Simulation summary

crystal; space group; method; result
Mn2GaAl; Pmmm; MACE-MPA-0 (machine-learned potential); "unit cell volume 54.18 Å³; number of atoms in the cell 4; volume per atom 13.55 Å³"
CuGeC; P3; r²SCAN; "volume of the unit cell 1089 Å³; number of formula units Z 24; volume per atom 15.12 Å³"
SrFeNO2; P4/mmm; PBE; "conventional cell volume 57.38 Å³; number of atoms in the cell 5"
BaIn3Bi; No. 107; PBEsol; "volume of the conventional unit cell (Z = 2) 319.1 Å³; volume per atom 31.91 Å³"
ScHf2InN; No. 123; r²SCAN; "cell volume 87.90 Å³; number of formula units Z 1; volume per atom 17.58 Å³"
kesterite CZTS; -; PET-OMat-S (machine-learned potential); conventional cell volume (Z = 2) 325.5 Å³
Cd2TeS; P-4m2; PET-OMAD-S (machine-learned potential); "cell volume 116.8 Å³; number of formula units Z 1"
SrRhZn2; No. 63; r²SCAN; "unit-cell volume (16 atoms) 338.7 Å³; volume per atom 21.17 Å³"
Au2Cu3; No. 43; PET-OMAD-S (machine-learned potential); "cell volume 549.9 Å³; number of formula units Z 8; volume per atom 13.75 Å³"
LaCuZnGe2; No. 119; r²SCAN; volume of the conventional unit cell (10 atoms) 188.1 Å³
Pd2Au6Ga; P-1; r²SCAN; volume of the conventional unit cell (9 atoms) 150.8 Å³
SrTl4; No. 87; PBEsol; unit cell volume (10 atoms) 292.4 Å³
B2 AlPt; Pm-3m; LDA; "unit cell volume 28.11 Å³; number of atoms in the cell 2"
Sr4Ca6PdIr3; No. 1; r²SCAN; "unit cell volume 422.4 Å³; number of atoms in the cell 14"
VCoRuPt; No. 47; r²SCAN; volume of the conventional unit cell (Z = 1) 53.28 Å³
Mg2PdH4; No. 139; HSE06; cell volume V (Z = 2) 128.3 Å³
Zr2TeSe; No. 26; HSE06; "conventional cell volume 179.5 Å³; number of formula units Z 2"
SnSiO4; No. 5; PBE; "volume of the unit cell 442.1 Å³; number of formula units Z 4"
LaCd2SiN; No. 63; PBEsol; cell volume V (Z = 4) 385.0 Å³
Ga2AlP3; No. 156; PBE; "cell volume 125.3 Å³; number of atoms in the cell 6; volume per atom 20.89 Å³"
NiRhCuAl; Pmm2; PBEsol; "volume of the conventional unit cell 49.00 Å³; number of atoms in the cell 4"
Na2PdH5; No. 123; r²SCAN; "unit cell volume 93.20 Å³; number of formula units Z 1"
MgY2GeO6; R-3; r²SCAN; unit-cell volume (hexagonal axes, 30 atoms) 328.0 Å³
Sc3CSe2; No. 164; r²SCAN; "cell volume 105.8 Å³; number of formula units Z 1"
BaLuCuS2Te; No. 63; PBEsol; "volume of the conventional unit cell 614.1 Å³; number of formula units Z 4"
Mn2Ga; No. 129; r²SCAN; "unit cell volume 92.22 Å³; number of atoms in the cell 6; volume per atom 15.37 Å³"
WMo3S6Se2; P3m1; PET-OMAD-S+D3(BJ) (machine-learned potential); "cell volume V 202.7 Å³; number of formula units Z 1; volume per atom 16.89 Å³"
ZnTeO4; No. 13; r²SCAN+rVV10; "volume of the conventional unit cell 132.4 Å³; number of formula units Z 2"
Bi3W2SbO12; No. 1; r²SCAN+U; cell volume V (18 atoms) 249.8 Å³
Si3Ge2Sn; No. 119; PBEsol; "unit cell volume 275.7 Å³; number of atoms in the cell 12"
ScGaZnO4; R3m; r²SCAN; unit cell volume (hexagonal axes, 21 atoms) 236.5 Å³
Zr2Nb2Ge3; C2/m; r²SCAN; "volume of the unit cell 258.7 Å³; number of formula units Z 2"